Computed values

1. cubic LaB₆(111) deposited on hexagonal Zr₃Al₃C₅(0001): r2SCAN+rVV10 work of separation 2.23 J/m², shortest distance across 2.27 Å, contact potential 1.14 eV
2. tetragonal Ba₂CuSi₂O₇ (P4̄2₁m, No. 113), at 4 GPa: r2SCAN calculated band gap 1.29 eV